DFT results

According to r2SCAN+rVV10, H2SeBr6 in C2/c, No. 15 has a conventional cell volume of 974.5 Å³ and a number of atoms in the cell of 36. At the DFT-LDA level, Ag4Zn2SnGeS8 in P1 shows a conventional cell volume of 335.7 Å³ and a number of atoms in the cell of 16. At the vdW-DF-C09 level, HfW2S6 in P-31m, No. 162 shows a conventional cell volume (Z = 1) of 164.2 Å³. According to r2SCAN meta-GGA, BaPb(BO3)2 in R-3, No. 148 has a conventional cell volume (hexagonal axes, Z = 3) of 412.2 Å³. According to r2SCAN meta-GGA, MnPt4 in Cmmm, No. 65 has a conventional cell volume of 300.8 Å³ and a number of atoms in the cell of 20. According to r2SCAN+SOC, W2N in Pmmn has a conventional cell volume of 72.43 Å³ and a number of formula units Z of 2. According to r2SCAN meta-GGA, Li4CdN2 in R-3m has a conventional cell volume (hexagonal axes, Z = 3) of 229.8 Å³. According to r2SCAN meta-GGA, CaIn2CdCl6 in R3, No. 146 has a conventional cell volume (hexagonal axes) of 863.4 Å³, a number of atoms in the cell of 30 and a volume per atom of 28.78 Å³. At the vdW-DF3-opt2 level, CdI2-type hafnium disulphide shows a conventional cell volume (3 atoms) of 65.64 Å³. According to GGA-PBE, Cr4CN3 in P-6m2, No. 187 has a conventional cell volume (8 atoms) of 64.72 Å³. According to rev-vdW-DF2, Al4C2Ge in R3m has a conventional cell volume (hexagonal axes, 21 atoms) of 305.4 Å³. According to r2SCAN meta-GGA, LiF3 in R-3m, No. 166 (remark: doubtful: two programs disagree under PBEsol) has a conventional cell volume (hexagonal axes, 12 atoms) of 123.3 Å³. According to r2SCAN+U, nickel sesquioxide in R-3c, No. 167 has a conventional cell volume (hexagonal axes, Z = 6) of 273.3 Å³ and a volume per atom of 9.110 Å³. At the r2SCAN+rVV10 level, PbSc2ZrS6 in C2/m, No. 12 shows a conventional cell volume (20 atoms) of 487.6 Å³ and a volume per atom of 24.38 Å³. According to optB88-vdW, hemimorphite (Zn4Si2O7(OH)2·H2O) has a conventional cell volume (40 atoms) of 468.8 Å³. At the GGA-PBEsol level, Sc5Tl3 in P4/mmm, No. 123 shows a conventional cell volume of 182.4 Å³ and a number of formula units Z of 1. At the GGA-PBE level, ScBN2 in P4/mmm shows a conventional cell volume of 37.62 Å³, a number of atoms in the cell of 4 and a volume per atom of 9.405 Å³. At the PBE+D3(BJ) level, bismuth monotelluride in Fm-3m, No. 225 shows a conventional cell volume of 263.0 Å³ and a number of atoms in the cell of 8. At the PET-OMat-S (machine-learned potential) level, FeCoSe3 in Cmc21, No. 36 shows a conventional cell volume (Z = 4) of 319.5 Å³ and a volume per atom of 15.98 Å³. At the PET-OMat-S (machine-learned potential) level, In2PAs in P-4m2, No. 115 shows a conventional cell volume of 112.1 Å³ and a number of formula units Z of 1. At the PET-OMat-S (machine-learned potential) level, Co2NbGe2 in I4/mmm, No. 139 shows a conventional cell volume of 140.8 Å³ and a number of formula units Z of 2. At the r2SCAN+rVV10 level, wolframite-type MgWO4 in P2/c shows a conventional cell volume (Z = 2) of 129.6 Å³. According to HSE06+D3, C7H8O2Se in P-1, No. 2 has a conventional cell volume (Z = 2) of 367.6 Å³. According to MEAM (force field), epsilon-iron has a conventional cell volume of 22.79 Å³ and a number of atoms in the cell of 2. According to SevenNet-l3i5 (machine-learned potential), ZrTi2O in Cmmm, No. 65 has a conventional cell volume of 120.2 Å³, a number of formula units Z of 2 and a volume per atom of 15.02 Å³. At the PET-OMAD-S (machine-learned potential) level, TaMo5Pt10 in Immm shows a conventional cell volume of 481.9 Å³, a number of formula units Z of 2 and a volume per atom of 15.06 Å³. According to r2SCAN meta-GGA, KRbI2O6 in Pm, No. 6 has a conventional cell volume of 182.5 Å³, a number of formula units Z of 1 and a volume per atom of 18.25 Å³. At the PET-MAD-S 1.6 (machine-learned potential) level, LuYOsMg in F-43m, No. 216 shows a conventional cell volume of 341.2 Å³, a number of formula units Z of 4 and a volume per atom of 21.32 Å³. At the r2SCAN meta-GGA level, HfVO4 in P4/mmm shows a conventional cell volume (6 atoms) of 58.55 Å³. At the rev-vdW-DF2 level, GeSb2Se4 in R3m, No. 160 shows a conventional cell volume (hexagonal axes, Z = 3) of 545.8 Å³. According to r2SCAN+D3(BJ), C4H8N2O4 in C2/m, No. 12 has a conventional cell volume (36 atoms) of 327.0 Å³ and a volume per atom of 9.084 Å³. According to r2SCAN+rVV10, ScPdZn in Cmcm, No. 63 has a conventional cell volume (12 atoms) of 202.2 Å³.